Computed values

With r²SCAN, we obtain for orthorhombic Mg₈Ag₂Ga (Immm) an Ag 4d projected DOS at the Fermi level (states/eV per Ag atom) of 0.019, a Ga 4s projected DOS at the Fermi level (states/eV per Ga atom) of 0.054 and a Ga 4p projected DOS at the Fermi level (states/eV per Ga atom) of 0.51.
With r²SCAN, we obtain for orthorhombic BaAgAuS₂ (Cmme) an rms vibrational amplitude of silver along a single axis at T = 0 K of 0.053 Å, an rms vibrational amplitude of barium along a single axis at T = 0 K of 0.045 Å, an rms vibrational amplitude of gold along a single axis at T = 0 K of 0.041 Å and an rms vibrational amplitude of sulfur along a single axis at T = 0 K of 0.058 Å.